First-principles data

ScCu4Al [F-43m] by r2SCAN => reflectivity at 450 nm 58 %, reflectivity at 550 nm 69 %, reflectivity at 633 nm 75 %, reflectivity at 650 nm 75 %
In3NiCa2 [Pmm2, orthorhombic] by r2SCAN => reflectivity at 450 nm 49 %, reflectivity at 550 nm 65 %, reflectivity at 633 nm 62 %, reflectivity at 650 nm 62 %
Ir2TaZrSr [I-4m2, tetragonal] by r2SCAN => reflectivity at 450 nm 43 %, reflectivity at 550 nm 38 %, reflectivity at 633 nm 43 %, reflectivity at 650 nm 44 %
Zn2LiK3F9 [P-3m1, trigonal] by r2SCAN => reflectivity at 450 nm 1 %, reflectivity at 550 nm 1 %, reflectivity at 633 nm 0.0 %, reflectivity at 650 nm 1 %
CrFeN2 [I-42d, tetragonal] by r2SCAN => reflectivity at 450 nm 40 %, reflectivity at 550 nm 40 %, reflectivity at 633 nm 39 %, reflectivity at 650 nm 38 %
Fe6Hf5Sc [Immm, orthorhombic] by r2SCAN => reflectivity at 450 nm 51 %, reflectivity at 550 nm 48 %, reflectivity at 633 nm 55 %, reflectivity at 650 nm 55 %
YNi4Ge2 [P42/mnm] by r2SCAN => reflectivity at 450 nm 46 %, reflectivity at 550 nm 58 %, reflectivity at 633 nm 59 %, reflectivity at 650 nm 60 %
Ga2PdRh2 [P4/mbm, tetragonal] by r2SCAN => reflectivity at 450 nm 50 %, reflectivity at 550 nm 62 %, reflectivity at 633 nm 64 %, reflectivity at 650 nm 64 %
ZnAu8Sc2 [Immm, orthorhombic] by r2SCAN => reflectivity at 450 nm 50 %, reflectivity at 550 nm 55 %, reflectivity at 633 nm 62 %, reflectivity at 650 nm 63 %
Zn3AuPt2Hf3 [P-62m, hexagonal] by r2SCAN => reflectivity at 450 nm 55 %, reflectivity at 550 nm 57 %, reflectivity at 633 nm 54 %, reflectivity at 650 nm 53 %
GaCa2Br [P21/m, monoclinic] by r²SCAN+rVV10 => reflectivity at 450 nm 38 %, reflectivity at 550 nm 41 %, reflectivity at 633 nm 42 %, reflectivity at 650 nm 42 %
Hf4GaSe8 [R-3m, rhombohedral] by r²SCAN+rVV10 => reflectivity at 450 nm 41 %, reflectivity at 550 nm 38 %, reflectivity at 633 nm 34 %, reflectivity at 650 nm 32 %